Simulation summary

LiNbO3-type LiUO3 | PBEsol+SOC (remark: other calculations of this phase find no net moment) | net moment: 0.73 μB per formula unit
FePdB2 (space group Amm2) | PW91 (remark: another spin order may be lower) | net moment: 1.44 μB per formula unit